Computed values

We ran r2SCAN+rVV10, harmonic on Zn2MgTe3 in Cc, monoclinic and found that its root-mean-square displacement of Te along one axis at 298 K by r2SCAN with dispersion forces is 0.1151 Å.